First-principles data

Mg3CdO4 (Cmmm) / r²SCAN+rVV10 / cell volume V: 164.3 Å³ / number of formula units Z: 2
monoclinic Cs2FeVO5 (P2_1, no. 4) / r2SCAN / unit cell volume (Z = 2): 377.1 Å³